DFT results

| formula | space group | system | theory | remark | result |
|---|---|---|---|---|---|
| Cu2S3Ti | #12 | free holes | r²SCAN+SOC | The undoped crystal's own electrons and holes change the coefficient by 10 μV/K or more up to 10¹⁹ per cm³ at 600 K and up to 10²⁰ at 900 K, and the second set's often at heavier doping and lower temperature too. Those values hang on the gap, and on giving electrons and holes the same relaxation time. r2SCAN usually makes a gap too narrow | S at carrier concentration 1e+19 cm⁻³ and T = 900 K 58 μV/K; S at carrier concentration 1e+20 cm⁻³ and T = 900 K 264 μV/K; S at carrier concentration 1e+21 cm⁻³ and T = 900 K 185 μV/K |
| Fe4HfMo | #216 | - | DFT (r2SCAN) | - | absolute value of the spin moment μS at the Hf site (SOC included) 0.27 μB; absolute value of the spin moment μS at the Mo site (SOC included) 0.33 μB; absolute value of the spin moment μS at the Fe site (SOC included) 2.57 μB; total spin magnetization with SOC 9.60 μB per formula unit |
| CFe2SnTh | #63 | double counting: fixed, bands: r2scan, kelvin: 600 | r²SCAN+DMFT at 600 K with a fixed double counting, paramagnetic | - | gap in the paramagnetic DMFT spectral function 0.0 eV; maximum persistent local magnetic moment along one axis in the paramagnetic state (DMFT) 0.74 μB; largest DMFT instantaneous local moment m_inst along the spin quantisation axis 1.92 μB |
| Cd2Te3Zn | #9 | In_Cd, 4a site at x = 0.0, y = 0.25, z = 0.5, growth conditions giving the lowest defect formation energy | r²SCAN+rVV10 with HSE06 band edges | further charges may be stable | formation energy (charge +1, Fermi level at VBM) -0.75 eV; formation energy (charge -1, Fermi level at VBM) 2.81 eV |
| In3S6Y | #146 | - | DFT (r2SCAN) | - | net magnetic moment μ 0.00 μB per atom |
| Cu4MoPd5 | #123 | - | DFT (r2SCAN) | - | real part of the dielectric function at 633 nm -7.4; imaginary part of the dielectric function at 633 nm 22 |
| Al3Fe3Sn2 | #2 | - | PBEsol+DMFT at 600 K with a fixed double counting | - | magnetic-ion contribution to the states at the poorer edge of the DMFT gap (0 if there is no gap or a wide band sets it) 0.00 %; site-averaged persistent magnetic moment μ_Fe in DMFT 0.75 μB |
| C2H12ClNNa2O8P2 | #11 | - | r²SCAN+rVV10 | - | Na-projected ⟨ωph⟩ 194 cm⁻¹; C-projected ⟨ωph⟩ 802 cm⁻¹; P-projected ⟨ωph⟩ 612 cm⁻¹; O-projected ⟨ωph⟩ 460 cm⁻¹; N-projected ⟨ωph⟩ 731 cm⁻¹; H-projected ⟨ωph⟩ 1667 cm⁻¹ |